Computed values

PtCuGa2 [P-1, no. 2] by r²SCAN → nearest neighbours (Cu–Ga) 2.50 Å, nearest neighbours (Pt–Ga) 2.51 Å
Co4PtIn5 [P4/mmm, no. 123] by r²SCAN + SOC → orbital moments (spins along b, Pt) 0.003 μB
Mo3Fe [Cmmm] by r²SCAN → states at the Fermi level 0.56 per eV per atom
Ba2RhCuGa6 [R-3m] by r²SCAN (remark: metallic, and in good metals electrons carry most of the heat) → bulk over shear modulus 2.05, longitudinal sound speed 4.15 km/s, transverse sound speed 2.26 km/s, mean sound speed 2.52 km/s, Debye temperature 267 K, minimum lattice thermal conductivity 0.61 W/(m K)
Ca2Pd(PO4)2 [C2/m], holes by r²SCAN + SOC (remark: The holes are so heavy that they may hop rather than move in bands, which the calculation assumes) → highest power factor over relaxation time (300 K) 14 ×10¹⁰ W/(m K² s), highest power factor over relaxation time (600 K) 16 ×10¹⁰ W/(m K² s), highest power factor over relaxation time (900 K) 15 ×10¹⁰ W/(m K² s)
amorphous Mg0.6Hf0.4O1.4–4H-SiC interface by dielectric-dependent PBE0 (remark: a learned potential made the glass) → calculated insulator gap 6.213 eV
BaSrPt2O6 [P3m1, no. 156] by r²SCAN → calculated smallest direct gap 2.321 eV
SrFe(PO4)F2 [P21/c], (001) surface, ending in O over O (out of SrPO), F, SrP (out of SrPO) and O2F, from the bulk band edges by HSE → surface ionization energy 8.43 eV
K3Cu3As2 [R-3m, no. 166], electrons in the conduction band by HSE06 + SOC → highest power factor over relaxation time (300 K) 14 ×10¹⁰ W/(m K² s), highest power factor over relaxation time (600 K) 41 ×10¹⁰ W/(m K² s), highest power factor over relaxation time (900 K) 71 ×10¹⁰ W/(m K² s)
TiMn4Al3 [P4/mmm] by r²SCAN → states at the Fermi level per eV per atom of its element (Ti 3d) 0.64, states at the Fermi level per eV per atom of its element (Mn 3d) 0.55, states at the Fermi level per eV per atom of its element (Al 3p) 0.20
AgAu15In4 [P4/mmm, no. 123] by r²SCAN → plasma frequency 7.43 eV, rms Fermi velocity 11.2 ×10⁵ m/s, resistivity times mean free path 10.3 ×10⁻¹⁶ Ω m², lowest plasma frequency 7.01 eV, highest plasma frequency 7.63 eV, resistivity times mean free path along best axis 9.74 ×10⁻¹⁶ Ω m²
glassy Sn–Ga–Te (24 at.% Sn, 22 at.% Ga and 54 at.% Te) by r²SCAN+rVV10 (remark: a learned potential made the glass; this method failed its lab check; its conductivities tend to be low) → Allen-Feldman thermal conductivity (600 K) 0.162 W/(m K)